Computed values

DFT-r2SCAN predicts that Sr2Ir12Si7 (P-3) has an interband ε2 (3 eV) of 15 and an interband ε2 (5 eV) of 8.0.
DFT-r2SCAN predicts that W3MoSi8 (Cmmm) has a longest distance from Si to its first shell of neighbours of 2.631 Å.